We ran r2SCAN+rVV10 with independent particles and HSE06's gap, where absorption reaches 1 per μm on Ca2HfO4 in P2_1/c, monoclinic (gap: HSE06, wavelength: 589, thickness: 500) (remark: by direct transitions alone, 0.18 eV above the indirect gap) and found that its photon energy at α = 1 × 10⁴ cm⁻¹ is 6.20 eV.